Simulation summary

crystal  space group  case  method  E_bind (single H interstitial) [eV]  volume change on inserting one H atom [Å^3]  total magnetic moment of the cell with one extra H atom relative to the pristine cell [μB]
lithium hafnium nitride (LiHf3N4)  Pm-3m, no. 221  H_i  r2SCAN  -0.49  3.4  0.00
Ca-Pd compound Ca3Pd2  R-3, no. 148  H_i  r2SCAN  0.67  -7.7  0.00